Calculated properties

compound	symmetry	functional	result
Zn2SeTe	P-4m2	PBEsol	unit cell volume 100.1 Å³; number of atoms in the cell 4
Cd4ZrSc3Bi4	I-42m	BEEF-vdW	unit cell volume 655.4 Å³; number of formula units Z 2